Task: estimate the r2SCAN+U result for VKFr2F6 [R-3m].
Answer: V magnetic moment 1.55 μB

Q: What does r²SCAN give for Pd14RhMn [Amm2]?
A: The Mn magnetic moment is 4.18 μB and the Rh magnetic moment is 1.23 μB.